First-principles data

crystal  space group  system  functional  atomic volume [Å^3/atom]
infinite-layer CaCuO2  -  biaxial ε∥ = +3.6%, (001) plane  PW91  12.8
GeVO4  No. 109  -  GGA-PBE  9.9
Lu4ZrTl3  No. 140  -  r²SCAN  25.3
NbSCl3  No. 13  -  r²SCAN+D4  24.9